Task: estimate the RPA+ on r²SCAN's orbitals result for Al vacancy (V$_{Al}$) diffusion in AlN (aluminium nitride) (wurtzite, 3- charge state) (remark: not checked against measurements).
Answer: E$_{m}$ (shortest jump, 3.07 Å) 2.47 eV

Task: estimate the r²SCAN on a learned potential's paths result for interstitial La (La$_{i}$) diffusion in La$_{4}$C$_{5}$ (Pbam, orthorhombic) (path: the easiest).
Answer: migration barrier 1.06 eV

Task: estimate the CCSD(T) embedded in RPA+ result for interstitial Cr (Cr$_{i}$) diffusion in SiO$_{2}$ (silicon(IV) oxide) (α-quartz, 2+ charge state, unpaired electrons: 4) (remark: this method missed its lab check).
Answer: [0 0 1] migration barrier 0.47 eV

Q: What does HSE06 hybrid DFT give for Si migration by the vacancy mechanism in CdTe (F-43m) (zinc-blende, on Cd's site, paired with a vacancy of Cd, charge 0)?
A: The migration barrier for 3D percolation is 2.00 eV and the energy at the top of the highest solute-atom jump is 2.00 eV.

Q: What does r²SCAN on a learned potential's paths give for W vacancy (V$_{W}$) diffusion in ζ-Fe2N-type tungsten hemicarbide (path: the easiest)?
A: The migration barrier is 2.69 eV.

Q: What does HSE06 on a learned potential's paths give for interstitial Ca (Ca$_{i}$) diffusion in Ca$_{3}$(BH$_{4}$)$_{3}$(BO$_{3}$) (calcium borohydride borate) (Cmc2$_{1}$, orthorhombic) (ion charge: 2, path: the easiest)?
A: The migration barrier is 1.92 eV.

Task: estimate the RPA+ on r²SCAN's orbitals result for Cr migration by the interstitial mechanism in Si3N4 (β-phase, charge +1, unpaired electrons: 5) (remark: this method missed its lab check).
Answer: [0 0 1] migration barrier 0.09 eV

Task: estimate the HSE06 hybrid DFT result for Al migration by the interstitial mechanism in Ge (diamond-cubic, charge +1).
Answer: migration energy E$_{m}$ for 3D transport 1.21 eV